Computed values

Q: What does r²SCAN give for cubic Laves phase Ir2Gd?
A: The log-log slope of magnetic moment versus volume is 0.10 and the hydrostatic bulk modulus is 208 GPa.

Task: estimate the r²SCAN result for Pb2La2S3OCl2 (Pm).
Answer: atomic volume 30.6 A^3/atom

Task: estimate the HSE06 result for Sc3Te3Se (I4132).
Answer: computed band gap including spin-orbit coupling 0.00 eV

Q: What does r²SCAN+rVV10 give for cubic GaSb(100)/trigonal ZrS2(0001)?
A: The work of separation per unit area is 0.32 J m⁻², the shortest interatomic distance across the interface is 2.46 Å and the interface dipole potential is -0.82 eV.

Task: estimate the MACE-MPA-0 (machine-learned potential) result for Ir5MnV4 (P4/mmm).
Answer: ΔEf -0.44 eV/atom

Q: What does r²SCAN give for AgZr2Sc (Pmma)?
A: The avg. Bader vol. (Sc) is 13.1 Å³, the avg. Bader vol. (Zr) is 23.3 Å³ and the avg. Bader vol. (Ag) is 27.1 Å³.

Q: What does r²SCAN give for MnNbHf (Imma)?
A: The size of the Nb NMR quadrupolar coupling CQ is 58.7 MHz, the highest zero-field quadrupole resonance frequency of the Nb nuclei is 9.60 MHz, the principal component of the electric field gradient at the manganese site is 1.62 ×10²¹ V/m², the Mn quadrupolar asymmetry parameter ηQ is 0.52, the size of the Mn NMR quadrupolar coupling CQ is 12.9 MHz and the highest zero-field quadrupole resonance frequency of the Mn nuclei is 3.70 MHz.

Task: estimate the r²SCAN result for In2ZnHf6 (P-62m).
Answer: ε1 at 633 nm -2.3 and ε2 at 633 nm 24

Task: estimate the r²SCAN result for Pd4Ag3Au4 (Immm).
Answer: ωp 5.50 eV, rms electron group velocity at EF 7.53 ×10⁵ m/s, ρλ 12.8 ×10⁻¹⁶ Ω m², plasma frequency along the direction where it is lowest 4.61 eV, ħω_p (max) 6.55 eV and ρλ product along the best axis 9.12 ×10⁻¹⁶ Ω m²

Task: estimate the r²SCAN+rVV10 result for a-Si-Y-B-O-N (cation ratio Si:Y:B = 55:40:5, N/(N+O) = 0.43) (remark: a learned potential made the glass).
Answer: mean Born effective charge (BEC) on boron atoms 1.94 e, mean Born effective charge (BEC) on nitrogen atoms -2.46 e, mean Born effective charge (BEC) on oxygen atoms -2.11 e, mean Born effective charge (BEC) on silicon atoms 3.15 e and mean Born effective charge (BEC) on yttrium atoms 3.68 e

Q: What does r²SCAN give for Sn2IrSrGe (I4mm)?
A: The hyperbolic bandwidth is 0.00 eV and the absorptive part ε2 of the interband dielectric function averaged from 800 to 2500 nm is 33.

Task: estimate the r²SCAN+U result for FeCuLiO4 (Imma).
Answer: ΔEf -1.28 eV/atom

Q: What does r²SCAN give for Zn2TeS (P-4m2) (remark: signs depend on the cell's orientation)?
A: The NLO coefficient d31 is 23.1 pm/V.

Task: estimate the r²SCAN result for AlTlLi2O4 (I-42m).
Answer: electron effective mass mn* (density of states) 0.35 mₑ, effective conduction band density of states (300 K) 5.3e+18 cm^-3, energy difference between the first and second conduction bands 4.46 eV, effective hole mass 3.1 mₑ, hole density-of-states effective mass 7.6 mₑ and effective DOS Nv (T = 300 K) 5.3e+20 cm^-3

Task: estimate the r²SCAN and r²SCAN+rVV10 result for AlGaCu2Te4 (I-42m).
Answer: static relative permittivity 11.9

Q: What does r²SCAN+rVV10 give for orthorhombic CaZrO3(100)/ML WS2 (remark: this method missed its lab check)?
A: The out-of-plane electronic dielectric constant of the film is 4.32.

Q: What does r²SCAN give for AgAu4Zn (C2/m)?
A: The ωp is 8.03 eV, the rms electron group velocity at EF is 12.5 ×10⁵ m/s, the ρλ is 9.73 ×10⁻¹⁶ Ω m², the plasma frequency along the direction where it is lowest is 7.91 eV, the ħω_p (max) is 8.19 eV and the ρλ product along the best axis is 9.47 ×10⁻¹⁶ Ω m².

Q: What does r²SCAN + spin-orbit coupling give for FeMn2 (Cmcm)?
A: The spin-only saturation magnetization μ₀M_s is 0.70 T.

Task: estimate the r²SCAN result for AlIrRuZr (F-43m).
Answer: avg. Bader vol. (Zr) 11.5 Å³, avg. Bader vol. (Ru) 19.9 Å³, avg. Bader vol. (Ir) 24.2 Å³ and avg. Bader vol. (Al) 6.3 Å³

Q: What does r²SCAN give for a (10-10)-oriented surface of Ta3FeS6 (P6322) (terminated by half a plane of Ta2S4, with FeTa2S4 beneath)?
A: The out-of-plane displacement of outer sulfur atoms (positive away from the slab centre) is 0.04 Å and the out-of-plane displacement of outer tantalum atoms (positive away from the slab centre) is -0.31 Å.

Q: What does r²SCAN give for Ti4Cu2O (Fd-3m)?
A: The pressure coefficient of the highest-frequency mode is 7.4 cm-1/GPa, the Grueneisen coefficient of the highest-lying vibrational mode is 2.59 and the B0 is 161 GPa.

Task: estimate the r²SCAN result for a (1 1 3)-oriented surface of hafnium digermanide (P4/nmm).
Answer: work function 4.58 eV

Task: estimate the r²SCAN result for MgIn11 (P4/mmm).
Answer: interband part of Im ε(ω) at a photon energy of 3 eV 4.0 and interband part of Im ε(ω) at a photon energy of 5 eV 0.89

Task: estimate the r²SCAN result for cadmium diphosphide (P21/c).
Answer: Cd 4d electron count per atom (filled states) 10, occupied Cd 4d band center relative to the valence band maximum -8.99 eV, P 3p electron count per atom (filled states) 3.8 and occupied P 3p band center relative to the valence band maximum -3.95 eV